First-principles data

formula & space group & measured & method & remark & result \\
\hline
cubic palladium ditelluride (PdTe2) & Pa-3, No. 205 & PdTe2 (Cd(OH)2 (C6) type, P-3m1): linear thermal expansion coefficient 30 10⁻⁶/K (along c, 293 to 557 K, high-temperature X-ray diffraction) & DFT-r2SCAN & doubtful: the k-mesh, or the interpolation on it, may be too coarse & direction-averaged CLTE at 300 K 11.79 ×10⁻⁶ K⁻¹; mode-averaged Grüneisen parameter at T = 300 K 1.627 \\
monoclinic MgCdV2O7 & C2, No. 5 & - & DFT-PBEsol & doubtful: two programs disagree under PBEsol & direction-averaged CLTE at 300 K 4.446 ×10⁻⁶ K⁻¹ \\
orthorhombic LiBaP & Cmcm, No. 63 & - & DFT-PBEsol & doubtful: differences from other cells or methods may come from unequal k-meshes, smearings or other settings & direction-averaged CLTE at 300 K 13.82 ×10⁻⁶ K⁻¹; mode-averaged Grüneisen parameter at T = 300 K 1.159 \\
rhombohedral ScAuO2 & R-3m, No. 166 & - & DFT-PBEsol & doubtful: two programs disagree under PBEsol & direction-averaged CLTE at 300 K 4.910 ×10⁻⁶ K⁻¹; mode-averaged Grüneisen parameter at T = 300 K 0.848 \\